Calculated properties

[rev-vdW-DF2] Au2Zr [I4/mmm, #139]: theoretical band gap = 0.0 eV
[r2SCAN meta-GGA] CoSc6Te2 [P-62m, #189]: density = 4.96 g/cm³, energy above competing phases = -8 meV/atom, cohesive energy = 4.41 eV/atom, states at Fermi level = 0.68 per eV per atom
[r2SCAN meta-GGA] hexagonal TaB2: states at the Fermi level per eV per atom of its element (Ta 5d) = 0.63, states at the Fermi level per eV per atom of its element (B 2p) = 0.13
[optB88-vdW] Rh2Cu3 [R-3m] (remark: doubtful: it includes the strain energy of another functional's geometry): formation energy = 0.0 eV/atom
[sX-LDA] Pt2HfS2Se4 [P3m1, #156]: theoretical smallest direct gap = 1.136 eV
[r2SCAN with HSE06 band edges] AlBa3F9 [Pnma, #62], fluorine vacancy defect, Wyck. 4c, x/a = 0.36, y/b = 0.25, z/c = 0.65: zero phonon line (hole capture at charge 0) = 6.67 eV, relaxation energy (hole capture at charge 0) = 1.24 eV, mean phonon energy (hole capture at charge 0) = 37 meV, lower bound on the Huang Rhys factor (hole capture at charge 0) = 33.6, classical barrier to nonradiative capture (hole capture at charge 0) = 5.97 eV, emission peak if radiative (hole capture at charge 0) = 5.44 eV
[r2SCAN meta-GGA] Hf4AlN2 [Cmcm]: mean Bader charge (Hf) = 1.32 e, mean Bader charge (Al) = -1.32 e, mean Bader charge (N) = -1.99 e
[HSE06 hybrid DFT] MnBiCa2O6 [P-1, #2]: Young's modulus in HSE06 = 182 GPa, shear modulus = 71 GPa, bulk modulus = 137 GPa, shear modulus of the softest plane and direction = 49.3 GPa, universal index of elastic anisotropy = 0.411
[r2SCAN meta-GGA] α-B6O: vibrational free energy (50 K) = 139 meV/atom, vibrational free energy (100 K) = 139 meV/atom, vibrational free energy (200 K) = 138 meV/atom, vibrational free energy (298 K) = 135 meV/atom, vibrational free energy (600 K) = 103 meV/atom, vibrational free energy (1000 K) = 16 meV/atom
[HSE06 hybrid DFT] AgYbBaS3 [C2/m, #12]: sizes of the largest moments within atomic spheres (Yb) = 0.96 μB
[PBEsol+DMFT] RuLi2O3 [C2/c, #15], C2 configuration, 56% heteroatomic pairs: largest lasting moment of a d shell in the paramagnet = 1.229 μB, largest instantaneous moment of a d shell = 1.875 μB, mass enhancement of the quasiparticles = 2.567
[r2SCAN+rVV10] C12H18Cu4I4N4 [P-1, #2]: energy above hull = 170 meV/atom, cohesive energy = 4.32 eV/atom, density = 3.33 g/cm³, formation energy with spin-orbit coupling = -0.128 eV/atom